Simulation summary

compound; symmetry; method; remark; result
Sc8C3O3N; R-3m; r²SCAN; -; "conventional cell volume (hexagonal axes, 45 atoms) 571.5 Å³; volume per atom 12.70 Å³"
orthorhombic PbAg2GeO4; Ama2; r²SCAN; -; "unit cell volume 482.0 Å³; number of atoms in the cell 32"
hexagonal Pb3CoLa3Dy2; P63/mcm; PBE; -; "cell volume V (18 atoms) 539.3 Å³; volume per atom 29.96 Å³"
tetragonal Nb2HfN; P4/nmm; PBEsol; -; "unit cell volume 117.9 Å³; number of formula units Z 2; volume per atom 14.74 Å³"
tetragonal AuCuBa4As2; P4/mmm; LDA+U; -; "unit cell volume 229.7 Å³; number of atoms in the cell 8"
Zr6Ti4CuAg; I4/mmm; r²SCAN; -; "volume of the unit cell 475.1 Å³; number of atoms in the cell 24"
tetragonal Pd2Si; I4/mmm; r²SCAN; -; "volume of the conventional unit cell 91.86 Å³; number of formula units Z 2; volume per atom 15.31 Å³"
cubic ZnRe; Pm-3m; PBEsol; -; volume of the conventional unit cell (Z = 1) 27.21 Å³
trigonal Bi2Cs3Br9; P-3m1; revPBE+D3; -; "volume of the conventional unit cell 555.7 Å³; number of formula units Z 1"
tetragonal NbTaAg6S8; P-4m2; r²SCAN; -; unit cell volume (16 atoms) 444.8 Å³
tetragonal Cr8Ga3CuSe16; P-4m2; r²SCAN; -; "unit-cell volume 591.1 Å³; number of atoms in the cell 28; volume per atom 21.11 Å³"
orthorhombic Ga3ZnSr4; Imm2; r²SCAN; -; "cell volume (16 atoms) 497.9 Å³; volume per atom 31.12 Å³"
hexagonal LiY6Al; P-6m2; PBE; -; "volume of the unit cell 226.9 Å³; number of formula units Z 1; volume per atom 28.36 Å³"
monoclinic MoSr2O5; C2/m; PBE; -; "cell volume V 580.8 Å³; number of formula units Z 4; volume per atom 18.15 Å³"
cubic SnHfRh2; Fm-3m; PBE; -; unit cell volume (16 atoms) 275.2 Å³
tetragonal Ag4Au; I4/m; PET-OMat-S (machine-learned potential); -; unit cell volume (Z = 2) 178.4 Å³
orthorhombic ZnY3Si2; Pnma; r²SCAN; -; volume of the conventional unit cell (Z = 4) 545.3 Å³
trigonal GaB3N3P; P3m1; PBEsol; -; volume of the conventional unit cell (Z = 1) 69.18 Å³
orthorhombic TiO2; Pmmn; PET-OMat-S+D3(BJ) (machine-learned potential); -; volume of the conventional unit cell (6 atoms) 67.93 Å³
rock-salt VO; Fm-3m; optB86b-vdW; -; conventional cell volume (Z = 4) 71.84 Å³
monoclinic Pb4RbCs3I12; Pm; MACE-MPA-0 (machine-learned potential); -; unit cell volume (20 atoms) 961.7 Å³
tetragonal Al2NiCo; P4/mmm; OFR2; -; "volume of the conventional unit cell 46.08 Å³; number of atoms in the cell 4"
Sr-fresnoite (TiSr2Si2O8); -; rigid-ion Morse (force field); -; "cell volume 360.0 Å³; number of formula units Z 2"
orthorhombic Pd5V; Cmmm; MEAM (force field); -; "unit-cell volume 174.7 Å³; number of formula units Z 2"
orthorhombic Na3SbAs2I2; Fmm2; PET-OMAD-S (machine-learned potential); doubtful: it relaxed to a cell whose proportions differ from the given one's by over 8%; volume of the conventional unit cell (32 atoms) 928.2 Å³
triclinic Y5Si2; P1; r²SCAN; -; cell volume V (63 atoms) 1707 Å³
orthorhombic CdCaBaPAs; Cmc21; r²SCAN; -; "unit cell volume 554.1 Å³; number of formula units Z 4"
51R-SiC; R3m; PBEsol; -; "volume of the conventional unit cell (hexagonal axes, 102 atoms) 1056 Å³; volume per atom 10.35 Å³"
monoclinic Zn3Se3·8H2O; P21; r²SCAN; -; "volume of the conventional unit cell 678.6 Å³; number of atoms in the cell 60"
MoPb2; P6222; PBE; -; "unit-cell volume 207.6 Å³; number of atoms in the cell 9; volume per atom 23.07 Å³"
monoclinic Bi11InPd6; C2; r²SCAN; -; "volume of the unit cell 934.6 Å³; number of formula units Z 2"
rhombohedral Sn3Si5; R3m; PET-MAD-S 1.6 (machine-learned potential); -; "volume of the conventional unit cell (hexagonal axes) 603.4 Å³; number of formula units Z 3"